When Ba2CuF6 (space group C2/m) is calculated with r2SCAN meta-GGA, the band-gap shift per unit pressure is -10.0 meV/GPa, the theoretical band gap volume deformation potential is 0.78 eV, the theoretical hydrostatic deformation potential of the lowest direct gap (dE/d ln V) is 0.77 eV, the logarithmic volume derivative of the magnetic moment is 0.00 and the bulk modulus B is 77.7 GPa.
When tetragonal spinel zinc manganite is calculated with r²SCAN+U, the band-gap shift per unit pressure is -13.2 meV/GPa, the theoretical band gap volume deformation potential is 2.04 eV, the theoretical hydrostatic deformation potential of the lowest direct gap (dE/d ln V) is 2.17 eV, the logarithmic volume derivative of the magnetic moment is 0.21 and the bulk modulus B is 154 GPa. Experiment gives it a bulk modulus of 197 GPa.